Computed values

crystal & symmetry & method & result \\
\hline
orthorhombic sodium zinc sulfide Na$_{2}$ZnS$_{2}$ & Ibam & DFT-r2SCAN & volume of the unit cell (20 atoms) 417.0 Å³; volume per atom 20.85 Å³ \\
tetragonal TiHg intermetallic & P4/nmm & DFT-r2SCAN & volume of the unit cell (Z = 2) 76.01 Å³ \\
trigonal Ir$_{2}$Ni intermetallic & P$\bar{3}$m1 & DFT-r2SCAN & volume of the unit cell 39.42 Å³; number of formula units Z 1 \\
rock-salt ZrC & Fm$\bar{3}$m & PET-OMat-S (machine-learned potential) & volume of the unit cell 104.5 Å³; number of formula units Z 4 \\
monoclinic Bi$_{5}$Sb$_{3}$S$_{12}$ & Pm & DFT-r2SCAN & volume of the unit cell (Z = 1) 518.2 Å³ \\
K2NaCoF6 & Fm-3m & r²SCAN+rVV10 & volume of the unit cell (40 atoms) 522.0 Å³; volume per atom 13.05 Å³ \\
α-cristobalite SiO2 & P43212 & PET-OMat-S (machine-learned potential) & volume of the unit cell 183.9 Å³; number of atoms in the cell 12; volume per atom 15.33 Å³ \\
orthorhombic Sr$_{2}$AgAl intermetallic & Amm2 & MACE-MPA-0 (machine-learned potential) & volume of the unit cell (Z = 2) 263.8 Å³; volume per atom 32.97 Å³ \\
monoclinic manganese zirconium nitride MnZr$_{2}$N$_{3}$ & C2/m & DFT-r2SCAN & volume of the unit cell 282.5 Å³; number of atoms in the cell 24 \\
monoclinic SnGeO$_{4}$ & P2$_{1}$/c & rigid-ion Morse (force field) & volume of the unit cell 127.4 Å³; number of formula units Z 2 \\
rhombohedral Ni$_{2}$CuSn$_{4}$ intermetallic & R$\bar{3}$m & DFT-r2SCAN & volume of the unit cell (hexagonal axes, Z = 3) 392.1 Å³; volume per atom 18.67 Å³ \\
orthorhombic yttrium copper silicide Y$_{3}$Cu$_{4}$Si$_{4}$ & Immm & SevenNet-0 (machine-learned potential) & volume of the unit cell (22 atoms) 372.2 Å³ \\
rhombohedral scandium indium aluminum oxide ScInAl$_{2}$O$_{6}$ & R3 & DFT (LDA) & volume of the unit cell (hexagonal axes) 291.3 Å³; number of atoms in the cell 30; volume per atom 9.711 Å³ \\
orthorhombic AlW$_{7}$ intermetallic & Cmmm & DFT-r2SCAN & volume of the unit cell (16 atoms) 252.1 Å³ \\
tetragonal Si$_{3}$C$_{2}$Ge & I$\bar{4}$m2 & DFT-PBEsol & volume of the unit cell 159.8 Å³; number of atoms in the cell 12 \\
monoclinic Ba$_{2}$GeP$_{2}$ & P2$_{1}$/c & DFT-HSE06 & volume of the unit cell (20 atoms) 595.4 Å³ \\
trigonal scandium tantalum carbide ScTaC & P3m1 & r²SCAN+rVV10 & volume of the unit cell 45.36 Å³; number of atoms in the cell 3 \\
rhombohedral Ag4AsBr & R-3m, rhombohedral & PET-MAD-S 1.6 (machine-learned potential) & volume of the unit cell (hexagonal axes, 18 atoms) 403.4 Å³ \\
rhombohedral magnesium titanium sulfide MgTiS$_{2}$ & R$\bar{3}$m & DFT-r2SCAN & volume of the unit cell (hexagonal axes, 12 atoms) 203.8 Å³ \\
monoclinic Zr$_{2}$Co$_{2}$NiIr intermetallic & C2/m & DFT-r2SCAN & volume of the unit cell (12 atoms) 171.8 Å³ \\
orthorhombic potassium scandium chloride KScCl$_{4}$ & Cmcm & r²SCAN+rVV10 & volume of the unit cell (Z = 4) 662.9 Å³ \\
monoclinic lanthanum manganese palladium oxide La$_{2}$MnPdO$_{6}$ & P2$_{1}$/c & r²SCAN+U & volume of the unit cell 253.2 Å³; number of atoms in the cell 20 \\
monoclinic W$_{4}$CrNbCN$_{5}$ & Pm & DFT-HSE06 & volume of the unit cell 121.0 Å³; number of formula units Z 1 \\
rhombohedral Ti$_{2}$Pt$_{2}$GePb & R3m & DFT (LDA) & volume of the unit cell (hexagonal axes, Z = 3) 331.4 Å³ \\